Simulation summary

formula, symmetry, case, theory, remark, result
AuNiSn, P6̄2m, -, PBEsol+DMFT, -, electronic specific heat coefficient Cel/T 6.534 mJ/(mol K²)
BaAu₄, I4/mmm, -, r2SCAN meta-GGA, -, E_hull 38 meV/atom; cohesive energy 3.66 eV/atom; N(EF) 0.18 per eV per atom; γ_band 2.10 mJ/(mol K²); theoretical density 12.55 g/cc; energy of formation including the spin-orbit interaction -0.502 eV/atom
LaMnCuP₂, I4̄m2, -, r2SCAN meta-GGA, -, E_hull 0.0 meV/atom; cohesive energy 4.53 eV/atom; N(EF) 0.21 per eV per atom; γ_band 2.45 mJ/(mol K²); theoretical density 5.91 g/cc
ScHf₅Co₆, Cmmm, -, r2SCAN meta-GGA, -, E_hull 0.0 meV/atom; cohesive energy 5.76 eV/atom; N(EF) 0.36 per eV per atom; γ_band 10.2 mJ/(mol K²); theoretical density 11.28 g/cc; energy of formation including the spin-orbit interaction -0.418 eV/atom
Hf5Sn3Se, P63/mcm, -, r2SCAN meta-GGA, -, E_hull 0.0 meV/atom; cohesive energy 5.56 eV/atom; N(EF) 0.32 per eV per atom; γ_band 6.84 mJ/(mol K²); theoretical density 11.74 g/cc; energy of formation including the spin-orbit interaction -0.660 eV/atom
In₇Sn, Fm3̄m, -, r2SCAN meta-GGA, -, cohesive energy 2.48 eV/atom; N(EF) 0.46 per eV per atom; γ_band 8.64 mJ/(mol K²); theoretical density 7.28 g/cc; energy of formation including the spin-orbit interaction 0.030 eV/atom
LiRaYS₃, Cmcm, -, r2SCAN meta-GGA, -, isochoric molar heat capacity at 50 K 38.4 J/(mol K); isochoric molar heat capacity at 100 K 81.6 J/(mol K); isochoric molar heat capacity at 200 K 121.8 J/(mol K); isochoric molar heat capacity at 298 K 135.6 J/(mol K); isochoric molar heat capacity at 600 K 145.8 J/(mol K); isochoric molar heat capacity at 1000 K 148.2 J/(mol K)
Y₂B₄C, Immm, -, r2SCAN meta-GGA, -, E_hull 0.0 meV/atom; cohesive energy 6.45 eV/atom; N(EF) 0.22 per eV per atom; γ_band 3.64 mJ/(mol K²); theoretical density 4.75 g/cc
Hf₅Si₃, P6₃/mcm, -, "r2SCAN, harmonic, at constant volume", -, "constant-volume heat capacity at 298 K (r2SCAN, harmonic approximation) 182.4 J/(mol K)"
"amorphous hafnium zirconium oxynitride (Zr/(Hf+Zr) = 0.41, N/(N+O) = 0.39)", -, -, r2SCAN+rVV10, a learned potential made the glass, lattice vibrational entropy at 300 K 2.41 k_B per atom; zero-point energy 67.9 meV/atom
amorphous Ge₀.₃₄Se₀.₃Te₀.₂₆As₀.₁, -, -, r2SCAN+rVV10, a learned potential made the glass, lattice vibrational entropy at 300 K 5.10 k_B per atom; zero-point energy 24.9 meV/atom
Pd₇Cu₄Ag, C2/m, -, r2SCAN meta-GGA, -, E_hull 32 meV/atom; cohesive energy 3.99 eV/atom; N(EF) 0.71 per eV per atom; γ_band 20.2 mJ/(mol K²); theoretical density 10.89 g/cc
Ag₃Po₂Cl₂, C2/m, -, r2SCAN+rVV10, -, E_hull 69 meV/atom; cohesive energy 2.75 eV/atom; N(EF) 0.44 per eV per atom; γ_band 7.21 mJ/(mol K²); theoretical density 7.59 g/cc; energy of formation including the spin-orbit interaction -0.318 eV/atom
cristobalite-type boron phosphate (BPO4), -, -, r2SCAN meta-GGA, -, vib. entropy (50 K) 2.4 J/(mol K); vib. entropy (100 K) 10.8 J/(mol K); vib. entropy (200 K) 35.4 J/(mol K); vib. entropy (298 K) 60.6 J/(mol K); vib. entropy (600 K) 130.2 J/(mol K); vib. entropy (1000 K) 196.2 J/(mol K)
D022 niobium trialuminide (NbAl3), -, -, PBEsol+DMFT, -, electronic specific heat coefficient Cel/T 1.528 mJ/(mol K²)
WMoSi₃C₅, R3m, -, PBEsol+DMFT, -, electronic specific heat coefficient Cel/T 7.13 mJ/(mol K²)
ZnVO₃, P1̄, -, r2SCAN+U, -, vib. entropy (50 K) 5.0 J/(mol K); vib. entropy (100 K) 21.0 J/(mol K); vib. entropy (200 K) 58.0 J/(mol K); vib. entropy (298 K) 91.5 J/(mol K); vib. entropy (600 K) 165.5 J/(mol K); vib. entropy (1000 K) 226.5 J/(mol K)
stannite-type Cu₂HgGeTe₄, -, -, DFT (PBEsol), -, frequency of the lowest Γ-point optical mode (negative values denote imaginary frequencies) 35.02 cm-1; mean coefficient of linear thermal expansion at T = 300 K 7.796 ppm/°C; mode-averaged Grüneisen parameter at T = 300 K 0.895; heat capacity at 300 K under constant pressure 194.08 J/(mol K); entropy at 298.15 K 348.24 J/(mol K)
La2PdPtGe4, Amm2, -, r2SCAN meta-GGA, -, E_hull 1 meV/atom; cohesive energy 5.09 eV/atom; N(EF) 0.33 per eV per atom; γ_band 6.16 mJ/(mol K²); theoretical density 8.52 g/cc; energy of formation including the spin-orbit interaction -0.943 eV/atom
Cu₂SiSe₄, I4̄2m, "(101) slab, 9.5 Å thick film", PBEsol+DMFT, -, electronic specific heat coefficient Cel/T 8.218 mJ/(mol K²)
amorphous Ti₀.₇₄Nb₀.₂Si₀.₀₆O₂.₁, -, -, r2SCAN+rVV10, a learned potential made the glass, lattice vibrational entropy at 300 K 2.08 k_B per atom; zero-point energy 75.8 meV/atom
amorphous Hf₀.₅₄Y₀.₄₆O₁.₇₇, -, -, r2SCAN+rVV10, a learned potential made the glass, lattice vibrational entropy at 300 K 2.53 k_B per atom; zero-point energy 63.5 meV/atom
Cr₂Ni₁₃, P1̄, -, r2SCAN meta-GGA, -, E_hull 38 meV/atom; cohesive energy 4.46 eV/atom; N(EF) 1.16 per eV per atom; γ_band 41.0 mJ/(mol K²); theoretical density 8.88 g/cc
SrNi5Sb2, Immm, -, r2SCAN meta-GGA, -, E_hull 175 meV/atom; cohesive energy 3.95 eV/atom; N(EF) 0.88 per eV per atom; γ_band 16.56 mJ/(mol K²); theoretical density 7.78 g/cc; energy of formation including the spin-orbit interaction -0.182 eV/atom